Within rVV10, AuAs₂F₁₂ (P1̄) is found to have a DOS within ~0.4 eV of EF of 0.180 states/eV per atom.

BaAu₄Al₄ (P4₂/nmc) was studied in DFT-r2SCAN, where its unscreened Drude ħω_p equals 4.53 eV, its minimum Drude plasma frequency over polarization directions equals 3.44 eV, its lowest plasmon energy equals 10.47 eV, its Q_LSP (−ε′/ε″) at 633 nm equals 0.49, its solar absorptance of an opaque sample equals 34 % and its visible light transmittance of a 10 nm film equals 27 %.

ordered Cs₀.₅K₀.₅SbS₀.₅Se₁.₅ (P1) was studied in CAM-B3LYP, where its calculated band gap equals 4.81 eV.

Within DFT-PBEsol, Ti₅Sn (Cmmm) is found to have a calculated band gap of 0.00 eV.